According to r²SCAN, Hf$_2$Nb$_5$VS$_{12}$ (P1) has a volume of the conventional unit cell of 421.7 Å³ and a number of atoms in the cell of 20.
According to r²SCAN, CdHgZn$_4$S$_2$Te$_4$ (C222) has a volume of the conventional unit cell of 655.8 Å³ and a number of atoms in the cell of 24.
At the PBE level, K$_2$Sr$_8$Si$_3$S$_5$ (Fmm2) shows a volume of the conventional unit cell of 2191 Å³ and a number of formula units Z of 4.
According to r²SCAN+rVV10, CsK3Tl2Cl6 (C2/m) has a volume of the conventional unit cell of 784.1 Å³ and a number of formula units Z of 2.
At the MEAM (force field) level, Ag$_2$Cu$_5$ (I4/mmm) (remark: doubtful: it relaxed to a cell whose proportions differ from the given one's by over 8%) shows a volume of the conventional unit cell of 185.3 Å³ and a number of atoms in the cell of 14.
According to r²SCAN+U, NaScPuCl$_6$ (P$\bar{3}$1c) has a volume of the conventional unit cell (18 atoms) of 491.8 Å³ and a volume per atom of 27.32 Å³.
At the r²SCAN level, HfZr$_5$N$_8$ (Cm) shows a volume of the conventional unit cell of 341.3 Å³ and a number of formula units Z of 2.
At the r²SCAN level, Y$_2$Be$_7$S (R32) shows a volume of the conventional unit cell (hexagonal axes) of 416.1 Å³ and a number of formula units Z of 3.